Simulation summary

Compound	Symmetry	Case	Method	Volume [Å3/atom]
Br6KV2	P-31m	spins ferromagnetic	vdW-DF-cx	30